Calculated properties

## Ta2VC3 (Immm)
PBEsol results
volume of the unit cell (Z = 2): 124.2 Å³
volume per atom: 10.35 Å³

## K5AgO2Se (P4/mmm)
r²SCAN+rVV10 results
unit-cell volume (9 atoms): 250.0 Å³

## Zr₂AlGeBi₂ (P4̄m2)
r²SCAN results
unit cell volume (Z = 1): 136.1 Å³

## AlSCl (P21/m)
PET-OMat-S+D3(BJ) (machine-learned potential) results
cell volume V: 144.0 Å³
number of formula units Z: 2

## CaMnAgGe2 (F222)
PBEsol results
unit cell volume: 377.6 Å³
number of formula units Z: 4
volume per atom: 18.88 Å³

## MgCdSeTe (R3m)
PBEsol results
conventional cell volume (hexagonal axes, 12 atoms): 362.6 Å³

## Sc₃YN₂ (P6₃/mmc)
PBEsol results
unit cell volume: 196.4 Å³
number of atoms in the cell: 12

## NbIrSi (Pnma)
r²SCAN results
unit-cell volume: 177.6 Å³
number of formula units Z: 4

## strontium triarsenide (SrAs₃) (C2/m)
r²SCAN+rVV10 results
cell volume (16 atoms): 399.8 Å³

## RbNa₂Tl₂In₂I₇ (I4/mmm)
r²SCAN results
volume of the unit cell (Z = 2): 1175 Å³

## V3TeSe (Cmcm)
r²SCAN+D3(BJ) results
unit cell volume: 357.2 Å³
number of formula units Z: 4

## WSiO₄ (Cmcm)
r²SCAN+U results
volume of the conventional unit cell (24 atoms): 279.8 Å³
volume per atom: 11.66 Å³

## Ga₅P₃As₂ (I4̄m2)
PET-MAD-S 1.6 (machine-learned potential) results
volume of the unit cell (20 atoms): 424.7 Å³

## GeSi₂O₆ (C222)
r²SCAN results
volume of the unit cell: 263.2 Å³
number of formula units Z: 2
volume per atom: 14.62 Å³

## Rb2PN5 (Fmmm)
PBEsol results
volume of the unit cell: 627.8 Å³
number of atoms in the cell: 32

## HgAl2S4 (I-4)
PBEsol results
unit cell volume (14 atoms): 309.8 Å³
volume per atom: 22.13 Å³

## C₁₀H₁₃N₅O₄ (P2₁)
r²SCAN+rVV10 results
volume of the conventional unit cell: 543.4 Å³
number of formula units Z: 2
volume per atom: 8.490 Å³

## tin carbide (SnC) (Fm3̄m)
PET-OMat-S (machine-learned potential) results
unit-cell volume (8 atoms): 109.8 Å³
volume per atom: 13.72 Å³

## Ni₅VO₄(BO₃)₂ (Pmc2₁)
r²SCAN+U results
unit cell volume: 334.4 Å³
number of atoms in the cell: 36

## CdZn₅STe₅ (P3m1)
Stillinger-Weber (force field) results
unit cell volume (Z = 1): 330.9 Å³
volume per atom: 27.57 Å³

## CsCoRu₂O₈ (R3̄)
r²SCAN+U results
unit cell volume (hexagonal axes): 610.2 Å³
number of atoms in the cell: 36

## Hg2SeS (P-4m2)
Stillinger-Weber (force field) results
unit cell volume: 106.3 Å³
number of formula units Z: 1

## MoAs2 (C2/m)
r²SCAN results
unit cell volume (Z = 4): 203.7 Å³

## Rb₅AuO₂Te (P4/mmm)
PBEsol results
unit-cell volume: 297.1 Å³
number of formula units Z: 1